According to SevenNet-l3i5 (machine-learned potential), HgPbS₂ (#166) has a conventional cell volume (hexagonal axes, Z = 3) of 291.7 Å³. At the DFT (r2SCAN) level, Ta3V2Os3 (Pmm2) shows a volume of the unit cell of 123.6 Å³, a number of formula units Z of 1 and a volume per atom of 15.45 Å³. At the BEEF-vdW level, NaPZn (#187) shows a conventional cell volume (3 atoms) of 63.93 Å³ and a volume per atom of 21.31 Å³. At the DFT (PBE) level, rock-salt lead telluride (#225) shows a volume of the conventional unit cell (8 atoms) of 282.5 Å³. At the SevenNet-l3i5 (machine-learned potential) level, A-type Lu2O3 (P-3m1) shows a cell volume of 63.58 Å³ and a number of formula units Z of 1. At the DFT (PBEsol) level, Ag₃Al₃Co₂ (#123) shows a cell volume of 112.1 Å³ and a number of atoms in the cell of 8. At the DFT (PBEsol) level, Ag₂Ba₂BiP (#187) shows a volume of the conventional unit cell of 171.9 Å³ and a number of atoms in the cell of 6. At the MACE-MPA-0 (machine-learned potential) level, MoP2 (C2/m) shows a unit cell volume of 177.7 Å³ and a number of atoms in the cell of 12. At the DFT (r2SCAN) level, GeS₄Sn (#82) shows a cell volume V of 316.6 Å³ and a number of formula units Z of 2. According to MACE-MPA-0 (machine-learned potential), Cu3In2Ge (P6/mmm) has a unit-cell volume (6 atoms) of 109.9 Å³. At the r²SCAN+rVV10 level, KHgBi (P63/mmc) shows a volume of the conventional unit cell of 213.4 Å³ and a number of atoms in the cell of 6. At the DFT (r2SCAN) level, Ag₃Au₄Zn₄ (#2) shows a conventional cell volume of 179.4 Å³ and a number of atoms in the cell of 11. At the DFT (PBEsol) level, cubic MoO₃Pb shows a unit cell volume of 62.58 Å³ and a number of atoms in the cell of 5. According to DFT (PBEsol), Cs2AgAuO2 (Fmmm) has a unit cell volume (48 atoms) of 1256 Å³. According to vdW-DF-cx, LaPtNiSn (R3m) has a unit cell volume (hexagonal axes, 12 atoms) of 251.7 Å³. According to DFT (r2SCAN), Al₁₈CrMn₈Ni₉ (#12) has a cell volume (Z = 2) of 910.8 Å³. According to DFT (r2SCAN), Y6Ru2Bi (Immm) has a unit cell volume (36 atoms) of 964.8 Å³. According to WC, Li₂SrTe₂ (#164) has a cell volume V of 141.6 Å³ and a number of atoms in the cell of 5. According to r²SCAN+rVV10, Tl4GeCl6 (Cc) has a unit-cell volume of 1309 Å³ and a number of atoms in the cell of 44. According to DFT (r2SCAN), Ag₄AuGa₃O₃₂S₈ (#12) has a cell volume of 1212 Å³ and a number of atoms in the cell of 96. According to DFT (r2SCAN), Ag₄InY (#65) has a volume of the conventional unit cell (Z = 2) of 250.7 Å³. According to r²SCAN+SOC, Ga2O3 (R3m) has a volume of the unit cell (hexagonal axes) of 152.8 Å³ and a number of formula units Z of 3. At the PET-OMat-S (machine-learned potential) level, chalcopyrite LiInS2 (I-42d) shows a unit cell volume (Z = 4) of 373.3 Å³. According to r²SCAN+U, Mn₃O₄Sr (#31) has a unit cell volume (16 atoms) of 238.1 Å³.